Computed values

When the (10-11) surface of Co5Ge3 (P63/mcm) (5.6 Å film) is calculated with PBEsol+DMFT, the electronic specific heat coefficient is 105.28 mJ/(mol K²).

When ordered W<sub>0.5</sub>Mo<sub>0.5</sub>Rh (No. 139) is calculated with PBEsol+DMFT, the electronic specific heat coefficient is 2.624 mJ/(mol K²).

When ScPt<sub>2</sub>Ni (No. 65) is calculated with PBEsol+DMFT, the electronic specific heat coefficient is 17.212 mJ/(mol K²).

When BaLaNi<sub>2</sub>Bi<sub>2</sub> (No. 164) is calculated with PBEsol+DMFT (remark: doubtful: differences from other cells or methods may come from unequal k-meshes, smearings or other settings), the electronic specific heat coefficient is 11.892 mJ/(mol K²).

We ran PBEsol+DMFT on a (10-10)-oriented Zr<sub>3</sub>FeAl<sub>3</sub>Si<sub>2</sub> surface (No. 189) (thickness t = 11.4 Å) and found that its electronic specific heat coefficient is 7.722 mJ/(mol K²).

When the (100) surface of Y2RuF2 (I4/mmm) (5.2 Å film) is calculated with PBEsol+DMFT, the electronic specific heat coefficient is 5.820 mJ/(mol K²).

We ran PBEsol+DMFT on 3R-silver nickelate (AgNiO2) and found that its electronic specific heat coefficient is 34.836 mJ/(mol K²).

We ran PBEsol+DMFT on 1T-PdSe2 (P-3m1) and found that its electronic specific heat coefficient is 3.096 mJ/(mol K²).